With r2SCAN + spin-orbit coupling, we obtain for In2AlN3 [Cmc21] an undoped electrical conductivity over relaxation time at 900 K of 0.0022 ×10¹⁸ per Ω m s.
With DFT (PBEsol), we obtain for Ag$_{2}$BiAsO$_{6}$ [C2] (uniaxial strain ∥ [100]: -1.2%) (remark: without LO-TO splitting) a highest optical phonon frequency at Γ of 608 cm^-1.
With r2SCAN+rVV10, we obtain for ZnCN$_{2}$(110) with a NiS(11$\bar{2}$0) overlayer a shortest nearest-neighbor distance across the interface of 2.00 Å and an interface dipole of -0.14 eV.
Calculations on Cs$_{2}$TiOF$_{4}$ [Cmcm] with r2SCAN meta-GGA yield an electron DOS mass m$_{de}$ of 15 m0, a N$_{C}$ (300 K) of 1.5e+21 cm^-3, a CB1–CB2 separation of 0.00 eV, an effective hole mass of 4.6 m0, an effective hole mass for density of states calculations of 8.6 m0 and an effective density of states for holes at T = 300 K of 6.3e+20 cm^-3.
Calculations on Ge$_{2}$As$_{2}$Te$_{5}$ [P$\bar{3}$m1] (uniaxial strain ∥ [11$\bar{2}$0]: -1.5%) with r2SCAN+rVV10 yield a mean transverse strain ε$_{trans}$ of 0.449 %.
With r2SCAN meta-GGA, we obtain for Li$_{2}$TcF$_{6}$ [P4$_{2}$/mnm] an electron DOS mass m$_{de}$ of 43 m0, a N$_{C}$ (300 K) of 7e+21 cm^-3, an E(next same-spin CB) − E(lowest CB) of 0.00 eV, an effective hole mass of 9.0 m0, an effective hole mass for density of states calculations of 8.5 m0 and an effective density of states for holes at T = 300 K of 6.2e+20 cm^-3.
Calculations on Fe$_{2}$RuRhPt$_{2}$ [P4mm] (1:1 superlattice) with DFT-LDA (remark: not the ground state) yield a net magnetic moment μ of 0.65 Bohr magnetons per atom.
Calculations on tantalum digermanide [I4/mmm] with r2SCAN meta-GGA yield a N(E$_{F}$) with SOC of 0.24 per eV per atom.
Calculations on Sr$_{2}$Cu$_{3}$O$_{5}$ [Immm] with r2SCAN+U yield a crystal density of 5.97 g/cc and an energy relative to competing phases of 34 meV/atom.
Calculations on N on O's site in amorphous Ga2O3 (mean over sites, Fermi level at the valence band's top, against N2 molecules and O2 molecules) with HSE06 hybrid DFT (remark: this method failed its lab check; a learned potential made the glass) yield a ΔH$_{f}$ of the defect, charge state +1 of 2.89 eV, a ΔH$_{f}$ of the defect, charge state 0 of 4.73 eV and a ΔH$_{f}$ of the defect, charge state -1 of 6.65 eV.
Calculations on C13H8Cu2N2O5 [C2/c] with r2SCAN+rVV10 yield an average QTAIM charge of N of -1.33 e, an average QTAIM charge of H of 0.11 e, an average QTAIM charge of Cu of 0.82 e, an average QTAIM charge of C of 0.49 e and an average QTAIM charge of O of -1.23 e.
With PET-OMat-S (machine-learned potential), we obtain for Be$_{2}$Mg$_{3}$Se$_{2}$Te$_{3}$ [R3m] (under biaxial strain of +2% in the (0001) plane) a mean atomic volume of 27.6 Å^3/atom.